As measured, CeSn3 (cubic) is found to have a Sommerfeld coefficient of 52.8 mJ/(mol K²).

CoS2 (Pa-3, pyrite) was studied experimentally, and its Sommerfeld coefficient equals 21 mJ/(mol K²).